Calculated properties

Q: What does r2SCAN+rVV10 give for Ca3GeO5 (P-43m, cubic)?
A: The unit-cell volume (Z = 1) is 127.8 Å³.

Q: What does r2SCAN+rVV10 give for Si5C (P3m1)?
A: The unit-cell volume is 99.97 Å³, the number of atoms in the cell is 6 and the volume per atom is 16.66 Å³.

Task: estimate the LAK result for TaTiMo3 (I4mm, tetragonal).
Answer: unit-cell volume (10 atoms) 168.5 Å³ and volume per atom 16.85 Å³

Q: What does PBEsol give for YInSi2O7 (C2, monoclinic)?
A: The unit-cell volume is 273.7 Å³ and the number of atoms in the cell is 22.